Calculated properties

rhombohedral YRhH6 [R-3m, No. 166]
functional: DFT (r2SCAN)
volume of the unit cell (hexagonal axes): 196.8 Å³
number of formula units Z: 3

orthorhombic Cu4Sn2BiSb [F222, No. 22]
functional: DFT (r2SCAN)
unit cell volume: 642.7 Å³
number of atoms in the cell: 32
volume per atom: 20.08 Å³

YbFeB4 [Cmmm]
functional: DFT (r2SCAN)
unit cell volume (24 atoms): 220.3 Å³

IrPtSn4 [P4/mmm]
functional: vdW-DF
conventional cell volume: 145.1 Å³
number of formula units Z: 1
volume per atom: 24.18 Å³

tetragonal ScAsS [P4/nmm, No. 129]
functional: DFT (PBE)
cell volume (6 atoms): 110.1 Å³

SiGe [P-6m2]
functional: DFT (r2SCAN)
cell volume (4 atoms): 85.23 Å³
volume per atom: 21.31 Å³

Zn5CdS6 [P31m]
functional: Stillinger-Weber (force field)
unit cell volume (Z = 1): 246.8 Å³

orthorhombic CH2O2 [Pna2_1, No. 33]
functional: DFT (r2SCAN)
unit cell volume (Z = 4): 195.6 Å³

211 MAX phase Nb2AlC
functional: DFT (PBE)
conventional cell volume: 117.1 Å³
number of formula units Z: 2

tetragonal In2SbAs [P-4m2, No. 115]
functional: DFT (PBE)
volume of the conventional unit cell: 132.0 Å³
number of formula units Z: 1
volume per atom: 33.01 Å³

sudburyite (PdSb) [P6_3/mmc, No. 194]
functional: DFT (PBE)
unit cell volume (4 atoms): 84.36 Å³

monoclinic Al5P3As2 [Cm, No. 8]
functional: DFT (PBEsol)
unit cell volume: 428.1 Å³
number of formula units Z: 2

cubic SrTiO3 [Pm-3m]
functional: DFT (LDA)
unit cell volume: 57.37 Å³
number of atoms in the cell: 5

VSb3S6 [P21/m]
functional: r2SCAN+rVV10
cell volume V: 1867 Å³
number of atoms in the cell: 80

AlScHf2O7 [C2]
functional: DFT (PBEsol)
conventional cell volume: 270.6 Å³
number of atoms in the cell: 22

rhombohedral HgSnF6 [R-3, No. 148]
functional: DFT (LDA)
volume of the unit cell (hexagonal axes): 327.7 Å³
number of atoms in the cell: 24

cubic HgF2
functional: PET-OMat (a learned potential that was trained on PBE), at its own relaxed structure and not DFT's
unit cell volume (12 atoms): 180.5 Å³
volume per atom: 15.04 Å³

monoclinic BaPbAl4O8 [Pm, No. 6]
functional: hybrid DFT (HSE06)
unit cell volume (Z = 1): 205.1 Å³

hexagonal Mn2GaAlO5 [P6_3/mmc, No. 194]
functional: PBE+U
unit cell volume (Z = 2): 211.5 Å³
volume per atom: 11.75 Å³

Ca2Pd3Zn [R-3m]
functional: r2SCAN+SOC
cell volume V (hexagonal axes): 335.5 Å³
number of formula units Z: 3

KHBr2 [I4/mcm]
functional: AM05
volume of the unit cell: 465.8 Å³
number of atoms in the cell: 16

Ga4NP2Sb [Pmm2]
functional: DFT (LDA)
unit cell volume: 152.1 Å³
number of formula units Z: 1

tetragonal GaSb [I-4m2, No. 119]
functional: DFT (r2SCAN)
cell volume (Z = 2): 93.80 Å³

orthorhombic Ag3In [Pmmn, No. 59]
functional: DFT (PBEsol)
cell volume V: 141.9 Å³
number of formula units Z: 2

cubic Tl2RbBiI6 [Fm-3m, No. 225]
functional: SevenNet-0 (machine-learned potential)
volume of the unit cell (Z = 4): 2167 Å³

tetragonal Mg5La4Y [P4/mmm, No. 123]
functional: PET-OMat-S (machine-learned potential)
volume of the unit cell: 304.2 Å³
number of formula units Z: 1
volume per atom: 30.42 Å³

rhombohedral MnTcI6 [R3, No. 146]
functional: r2SCAN+U+rVV10
unit cell volume (hexagonal axes, 24 atoms): 856.6 Å³

orthorhombic Ge4Sn2S4TeSe [Amm2, No. 38]
functional: DFT (PBE)
cell volume (24 atoms): 579.0 Å³

orthorhombic Sc6Rh5Si [Cmmm, No. 65]
functional: DFT (r2SCAN)
unit-cell volume (24 atoms): 403.0 Å³

NbVB2 [P-1]
functional: DFT (r2SCAN)
unit-cell volume (Z = 4): 164.5 Å³

SnGe5 [P21/m]
functional: DFT (r2SCAN)
cell volume V (12 atoms): 297.4 Å³
volume per atom: 24.78 Å³

forsterite (Mg2SiO4) [Pnma, No. 62]
functional: DFT (r2SCAN)
unit-cell volume: 289.2 Å³
number of formula units Z: 4